Simulation summary

nickel monoaluminide (NiAl) (space group Amm2) by DFT-PBEsol → volume of the conventional unit cell 162.9 Å³, number of atoms in the cell 12